Simulation summary

Crystal  Space group  System  Theory  Remark  Surface energy [J/m2]
ScTi2Co3  P4/mmm  (001) surface  DFT (r2SCAN)  -  2.18
monoclinic Tl5SrTiTaSe8(011) surface  P2, no. 3  -  r²SCAN+rVV10  -  0.35
HfIrAl2  Cmcm  (010) surface, 14.3 Å film  r²SCAN+SOC  doubtful: it includes the strain energy of another functional's geometry  1.99
trigonal SrSbAsO6(0001) surface  P312, no. 149  half a plane of Sr termination above 3 O  DFT (r2SCAN)  -  1.04
Ca2CuTaO6  P21/c  (011) surface  DFT (r2SCAN)  -  1.38
tetragonal ReRuAl(103) surface  P4mm, no. 99  -  DFT (PBEsol)  -  2.73
Ti5Ru8Sn3  Pm-3m  (100) surface  r²SCAN+rVV10  may be polar  2.92
triclinic SrGa2(P2O7)2(112) surface  P-1, no. 2  half a plane of O termination above O  DFT (r2SCAN)  -  0.82
Mg2Ni7  C2/m  (021) surface  DFT (PBEsol)  -  2.10
rhombohedral Ca2Au17(01-11) surface  R-3m, no. 166  -  DFT (r2SCAN)  -  0.83
orthorhombic TmYPd(010) surface  Pnma, no. 62  -  DFT (r2SCAN)  -  1.17
CrICl  Pmmn  (013) surface  r²SCAN+rVV10  -  0.14
orthorhombic CoAsTe(110) surface  Pmn21, no. 31  no spin  r²SCAN+rVV10  -  0.89
tetragonal ordered Zr0.2Ti0.8(100) surface  I4/m, no. 87  13.1 Å film  hybrid DFT (HSE06)  doubtful: it includes the strain energy of another functional's geometry  1.81
orthorhombic Sc7Co2S2(010) surface  Imm2, no. 44  20.3 Å film  PET-OMat-S (machine-learned potential)  -  1.67
La5Pt2  C2/c  (100) surface, ending in La over Pt  DFT (r2SCAN)  -  0.82
monoclinic SrH2PbO2Br2(010) surface  Cm, no. 8  4.0 Å film  TM  doubtful: it includes the strain energy of another functional's geometry  0.39
hexagonal Ti5Sn3(10-11) surface  P63/mcm, no. 193  -  DFT (LDA)  -  1.84
ZnSc2S4 thiospinel(100) surface  -  -  r²SCAN+rVV10  -  0.84
orthorhombic ThP2O7(010) surface  Cmcm, no. 63  -  DFT (r2SCAN)  -  0.51
monoclinic Pt4B3(110) surface  C2/c, no. 15  B termination above Pt and Pt  DFT (r2SCAN)  -  1.47
monoclinic Zn2MnTa2O8(110) surface  C2/c, no. 15  Zn (out of ZnO) termination above O, O (out of ZnO) and Mn  r²SCAN+U  -  1.20
Sc6GeTe3Se2  C2/m  (10-1) surface, ending in Sc over 2 Sc  DFT (r2SCAN)  -  0.52
tetragonal La2Ni4CuGe3(102) surface  P4mm, no. 99  -  DFT (r2SCAN)  -  1.18
tetragonal Co5SiB2(102) surface  I4/mcm, no. 140  -  DFT (r2SCAN)  -  2.31
Zn2Ge5(NH2)4S10  I-4  (001) surface  DFT (r2SCAN)  -  0.09
tetragonal SrZn2InGa(100) surface  I4mm, no. 107  6.6 Å film  DFT (LDA)  doubtful: it includes the strain energy of another functional's geometry  1.18
tetragonal Li2Zn5TiS8(102) surface  P-4, no. 81  -  DFT (r2SCAN)  may be polar  0.61
tetragonal K3Co2F7(001) surface  I4/mmm, no. 139  -  DFT (r2SCAN)  -  0.25
CrCoSi  Pnma  (100) surface  DFT (r2SCAN)  may be polar  2.62
monoclinic Nb2VC2(001) surface  C2/m, no. 12  16.5 Å film  optB88-vdW  doubtful: it includes the strain energy of another functional's geometry  2.79
scheelite-type CaMoO4  I41/a  (112) surface  DFT (r2SCAN)  -  0.63